Computed values

Formula & Symmetry & Method & Result \\
\hline
K2Be2Ir2O9 & P-3m1, no. 164 & DFT (r2SCAN) & atomic volume 12.5 A^3/atom \\
SmOsSi3 & I4mm & DFT (r2SCAN) & D_calc 8.02 g/cm^3; decomposition energy ΔEd (compound minus competing phases) 21 meV atom⁻¹; Fermi-level density of states 0.34 per eV per atom \\
MgSb2 & I4/mcm & DFT (LDA) & atomic volume 24.2 A^3/atom \\
RuAlN2 & P-4m2, no. 115 & optB88-vdW & net spin moment 0.12 μ_B/atom \\